Computed values

CsZn2GaSe4 in I222
functional: r2SCAN+D3(BJ)-ATM
direction-averaged hole mass mh (harmonic mean): 1.009 m0